First-principles data

intermetallic VFeRh2 in P4/mmm, no. 123; DFT-r2SCAN; lightness (L*): 85; CIE 1976 a* coordinate: -1; CIELAB yellow-blue coordinate b*: -1; CIELAB chroma: 2